{"compound": "triclinic Ag10Si4O13", "space_group": "P-1", "system": "hydrogen interstitial defect (H_{i})", "method": "DD-RSH-CAM", "E(+/0) - E_VBM [eV]": 2.57, "E_CBM - E(+/0) [eV]": 0.05}
{"compound": "Sr6Bi2P", "space_group": "P21/c", "method": "r2SCAN+rVV10", "zz component of the Bi electric-field-gradient tensor in its principal axis system [×10²¹ V/m²]": -18.8, "asymmetry parameter η of the Bi EFG tensor": 0.75, "size of the Bi NMR quadrupolar coupling C_Q [MHz]": 192, "highest pure quadrupole resonance frequency of bismuth [MHz]": 30.5, "zz component of the P electric-field-gradient tensor in its principal axis system [×10²¹ V/m²]": -2.02, "asymmetry parameter η of the P EFG tensor": 0.73}
{"compound": "hexagonal Zr5TiIn3", "space_group": "P6_3/mcm", "method": "r2SCAN", "per-atom electron population of the occupied In(5p) states": 2.5, "In 5p-band center vs. E_F (occupied states) [eV]": -2.13}
{"compound": "orthorhombic CsCuF5", "space_group": "Immm", "method": "HSE06", "largest magnitude of the magnetisation integrated over one Cu-centred atomic sphere [μB]": 0.57}